At the BEEF-vdW level, monoclinic Bi2Pd8PtNi in C2/m shows a mean atomic volume of 17.0 Å3/atom.
At the r²SCAN+rVV10 level, Os(0001) on LaAlO3(10−10) (rhombohedral perovskite structure) (remark: this method failed a lab check: a work of adhesion's change between two substrates) shows a work of separation of 1.14 J m-2, a work of adhesion (capped at twice the metal surface energy) of 1.14 J m-2 and a wetting angle of 133 °.
According to r2SCAN, triclinic Hf3La4O12 in P-1 has an E_hull of 87 meV per atom, an E_coh of 7.37 eV/atom, a ρ_calc of 7.66 g/cm^3 and a formation energy E_f calculated with spin–orbit coupling (SOC) of -3.737 eV/atom.
According to r²SCAN+D3(BJ), monoclinic Ga6Se5S in Cm has a harmonic mean of the directional hole effective masses of 0.347 m0.
According to r2SCAN, Ni4Al3Si in P4/mmm has a real permittivity ε′ at 633 nm of 3.5 and an imaginary part of the relative permittivity at 633 nm of 9.8.
According to r2SCAN, tetragonal InZn7La2 in P-4m2 has a plasma frequency ωp of 4.52 eV, an RMS Fermi velocity of 5.25 ×10⁵ m/s, a resistivity–mean free path product (ρλ) of 13.8 ×10⁻¹⁶ Ω m², a min. plasma freq. of 3.70 eV, an ωp,max of 4.88 eV and a best-axis ρλ of 12.2 ×10⁻¹⁶ Ω m².
According to r2SCAN, Zr3FeSi3 in C2/m has a mean atomic volume of 16.7 Å3/atom.
At the r2SCAN level, hexagonal lanthanum(III) phosphate shows a static dielectric constant ε0 of 8.4. When LaPO4 (P21/c) is measured, the static permittivity is 11.1 (ceramic, microwave frequency).
According to r²SCAN+rVV10 shifted to the HSE06 gap, monoclinic InYTe2 in C2/m has a computed offset of the absorption onset above the band gap of 0.68 eV, a direct-transition absorption onset at α = 10 × 10⁴ cm⁻¹ of 2.13 eV, a direct optical absorption coefficient α at λ = 589 nm of 9.4 per μm and a maximum theoretical PV efficiency for a 0.5-micrometer-thick absorber (direct absorption only) of 20.1 %.
At the r²SCAN + SOC level, holes in Cu2ZrSeS2 in C2/m (remark: The undoped crystal's own electrons and holes change the coefficient by 10 μV/K or more up to 10¹⁸ per cm³ at 600 K and up to 10¹⁹ at 900 K, and the second set's often at heavier doping and lower temperature too. Those values hang on the gap, and on giving electrons and holes the same relaxation time. r2SCAN usually makes a gap too narrow. HSE06 gives these bands a gap of 1.23 eV) shows a peak relaxation-time-normalized power factor at 600 K of 22 ×10¹⁰ W/(m K² s) and a peak relaxation-time-normalized power factor at 900 K of 36 ×10¹⁰ W/(m K² s).
According to HSE06 + SOC, electrons in LaMoN3 in C2/c has a peak relaxation-time-normalized power factor at 300 K of 14 ×10¹⁰ W/(m K² s), a peak relaxation-time-normalized power factor at 600 K of 18 ×10¹⁰ W/(m K² s) and a peak relaxation-time-normalized power factor at 900 K of 21 ×10¹⁰ W/(m K² s).
According to r2SCAN, rhombohedral ScFeF6 in R-3 (on the lattice of FeAuF6) has a lowest zone-center optical phonon frequency (negative if imaginary) of 108.0 cm⁻¹.
According to r2SCAN, tetragonal AlRhCaSi2 in I-4m2 has an avg. Im ε_inter for λ from 800 to 2500 nm of 22.
According to r2SCAN, La3NiPd2 in P21/m has a Bader partial charge averaged over La sites of 1.29 e, a Bader partial charge averaged over Ni sites of -1.14 e and a Bader partial charge averaged over Pd sites of -1.37 e.
According to r²SCAN+rVV10, the monoclinic Ba3Ge2S7(10-2) surface in P21/c has a γ_surf of 0.55 J m-2.
According to PBEsol, monoclinic Ca2SrTe3 in C2/c has a mean atomic volume of 32.9 Å3/atom.